Compound & Space group & Functional & Remark & Result \\
\hline
tetragonal BaPd$_4$Si$_4$ & I4/m & r2SCAN & - & real part of the dielectric constant at a wavelength of 633 nm 17; imaginary part of the dielectric function at 633 nm 18 \\
orthorhombic Cu$_3$RhTi$_2$ & Fddd & r2SCAN & - & product of resistivity and electron mean free path along the least favourable axis 24.4 ×10⁻¹⁶ Ω m²; spin polarization P of the electric current 5 % \\
rhombohedral BiDy$_3$Li$_4$S$_8$ & R$\bar{3}$m & r2SCAN & 4f levels left out & energy above the convex hull 3 meV/atom; density 4.92 g/cm^3; DFT+SOC formation energy -1.781 eV/atom \\
Sr(0001) contact on MgO(100) & - & r²SCAN+rVV10 with HSE06 band edges & this method failed a lab check: a barrier's change between two metals on one substrate & barrier height Φ$_{Bp}$ 4.69 eV \\